First-principles data

At the r²SCAN level, HfTiSb (Pnma) shows a unit cell volume (12 atoms) of 242.2 Å³.